Computed values

Formula, Symmetry, Method, Result
NSr2, "R-3m, no. 166", DFT-r2SCAN, "unit cell volume (hexagonal axes, 9 atoms) 268.1 Å³"
BaCo4P8Sr, "P4/mmm, no. 123", SG4, unit cell volume (14 atoms) 229.4 Å³; volume per atom 16.38 Å³
Mn2V2W, "R-3m, no. 166", MACE-MPA-0 (machine-learned potential), "unit cell volume (hexagonal axes, 15 atoms) 195.7 Å³"
O9P3Sc, "Cc, no. 9", r2SCAN+rVV10, unit cell volume (Z = 12) 2020 Å³
CdMnSSe, "Cm, no. 8", DFT-PBEsol, unit cell volume (Z = 4) 392.4 Å³
B2 AuZn, Pm-3m, DFT-PBEsol, unit cell volume 30.62 Å³; number of formula units Z 1
AuB2Zr2, "Cmmm, no. 65", PET-MAD-S 1.6 (machine-learned potential), unit cell volume (Z = 2) 141.7 Å³
Ba2BiCa2SbSe, "I4mm, no. 107", DFT-r2SCAN, unit cell volume 530.2 Å³; number of formula units Z 2
Al20LaV2, "Fd-3m, no. 227", optB86b-vdW, unit cell volume (Z = 8) 3086 Å³
Al5Ni, "P4/mmm, no. 123", PET-OMat-S (machine-learned potential), unit cell volume 89.54 Å³; number of formula units Z 1
F3K2Rb, "Immm, no. 71", PET-MAD-S 1.6 (machine-learned potential), unit cell volume 251.5 Å³; number of formula units Z 2
Ba2Cd2Se3SO16, P1, DFT-r2SCAN, unit cell volume (Z = 1) 345.7 Å³